compound  theory  remark  result
co-substituted Ag9In4 (Zn on 7/36 Ag sites, Sb on 3/16 In sites)  DFT-r2SCAN  it fails the test of stability  volume change vs. the unreacted elements -4.89 %; energy of formation ΔE_f 0.00188 eV/atom; energy relative to competing phases 0.074 eV/atom
Cu10Sb3 in which lead replaces 2 of 6 antimony atoms  DFT-r2SCAN  -  volume change vs. the unreacted elements -9.36 %; energy of formation ΔE_f 0.1170 eV/atom; energy relative to competing phases 0.1170 eV/atom
Cu5Zn8 with Ga on 2 of 16 Zn sites  DFT-r2SCAN  -  volume change vs. the unreacted elements -5.25 %; energy of formation ΔE_f -0.108 eV/atom; energy relative to competing phases 0.011 eV/atom
co-substituted Pt5Al3 (Ag on 2/20 Pt sites, Pb on 2/12 Al sites)  DFT-r2SCAN  it fails the test of stability  volume change vs. the unreacted elements -4.52 %; energy of formation ΔE_f -0.760 eV/atom; energy relative to competing phases 0.068 eV/atom
co-substituted Cu9Al4 (Zn on 18/36 Cu sites, In on 2/16 Al sites)  DFT-r2SCAN  it fails the test of stability  volume change vs. the unreacted elements -2.78 %; energy of formation ΔE_f -0.0756 eV/atom; energy relative to competing phases 0.0777 eV/atom
co-substituted CuSn (Ag on 5/10 Cu sites, In on 4/10 Sn sites)  DFT-r2SCAN  -  volume change vs. the unreacted elements -0.505 %; energy of formation ΔE_f -0.0132 eV/atom; energy relative to competing phases 0.036 eV/atom
PtAl in which zinc replaces 1 of 12 aluminum atoms  DFT-r2SCAN  -  volume change vs. the unreacted elements -6.54 %; energy of formation ΔE_f -1.06 eV/atom; energy relative to competing phases 0.011 eV/atom
co-substituted CuSn (Au on 2/10 Cu sites, Pb on 5/10 Sn sites)  DFT-r2SCAN  it fails the test of stability  volume change vs. the unreacted elements -2.11 %; energy of formation ΔE_f 0.00920 eV/atom; energy relative to competing phases 0.065 eV/atom
Cu3Sn with Co on 3 of 30 Cu sites and Al on 5 of 10 Sn sites  DFT-r2SCAN  -  volume change vs. the unreacted elements -7.09 %; energy of formation ΔE_f -0.0701 eV/atom; energy relative to competing phases 0.064 eV/atom
Cu5Sn4 in which iron replaces 6 of 15 copper atoms  DFT-r2SCAN  -  volume change vs. the unreacted elements -7.14 %; energy of formation ΔE_f 0.00565 eV/atom; energy relative to competing phases 0.040 eV/atom
solid NiSb3  DFT-r2SCAN  -  volume change vs. the unreacted elements -7.99 %; energy of formation ΔE_f -50.60 kJ/mol; energy relative to competing phases 5.84 kJ/mol; Young's modulus 100.600 GPa; bulk modulus 79.3 GPa; G 39.0 GPa
AuGa2 with Ag on 1 of 7 Au sites  DFT-r2SCAN  -  volume change vs. the unreacted elements 1.87 %; energy of formation ΔE_f -0.180 eV/atom; energy relative to competing phases 0.013 eV/atom
Cu3Sn in which gold replaces 12 of 30 copper atoms  DFT-r2SCAN  it fails the test of stability  volume change vs. the unreacted elements -6.12 %; energy of formation ΔE_f -0.0258 eV/atom; energy relative to competing phases 0.079 eV/atom
solid Cu3Sn  DFT-r2SCAN  -  volume change vs. the unreacted elements -9.40 %; energy of formation ΔE_f -0.744 kJ/mol; energy relative to competing phases 9.2 kJ/mol; Young's modulus 129 GPa; bulk modulus 125 GPa; G 49 GPa
AuSn with Zn on 3 of 10 Sn sites  DFT-r2SCAN  -  volume change vs. the unreacted elements 3.97 %; energy of formation ΔE_f -0.1747 eV/atom; energy relative to competing phases 0.0264 eV/atom
solid Cu6Sn5  DFT-r2SCAN  -  volume change vs. the unreacted elements -5.93 %; energy of formation ΔE_f -40.8 kJ/mol; energy relative to competing phases 9.1 kJ/mol
solid Ag2Ga  DFT-r2SCAN  -  volume change vs. the unreacted elements -6.49 %; energy of formation ΔE_f -3.12 kJ/mol; energy relative to competing phases -3.0 kJ/mol
Cu6Sn5 with Al on 4 of 10 Sn sites  DFT-r2SCAN  it fails the test of stability  volume change vs. the unreacted elements -2.61 %; energy of formation ΔE_f -0.0773 eV/atom; energy relative to competing phases 0.0726 eV/atom
co-substituted Ni3Sn4 (Au on 4/9 Ni sites, Zn on 1/12 Sn sites)  DFT-r2SCAN  -  volume change vs. the unreacted elements -6.04 %; energy of formation ΔE_f -0.1899 eV/atom; energy relative to competing phases 0.0345 eV/atom
Cu2Al3 in which antimony replaces 2 of 12 aluminum atoms  DFT-r2SCAN  it fails the test of stability  volume change vs. the unreacted elements 0.895 %; energy of formation ΔE_f -0.0528 eV/atom; energy relative to competing phases 0.20 eV/atom
Pd8Sb3 in which gallium replaces 1 of 12 antimony atoms  DFT-r2SCAN  -  volume change vs. the unreacted elements -13.8 %; energy of formation ΔE_f -0.466 eV/atom; energy relative to competing phases 0.0032 eV/atom
PdSn4 in which gold replaces 1 of 4 palladium atoms  DFT-r2SCAN  -  volume change vs. the unreacted elements -2.88 %; energy of formation ΔE_f -0.207 eV/atom; energy relative to competing phases 0.0068 eV/atom
NiSn in which zinc replaces 5 of 10 nickel atoms  DFT-r2SCAN  -  volume change vs. the unreacted elements -5.10 %; energy of formation ΔE_f -0.179 eV/atom; energy relative to competing phases -0.013 eV/atom
AuAl in which lead replaces 4 of 12 aluminum atoms  DFT-r2SCAN  it fails the test of stability  volume change vs. the unreacted elements 3.84 %; energy of formation ΔE_f -0.262 eV/atom; energy relative to competing phases 0.040 eV/atom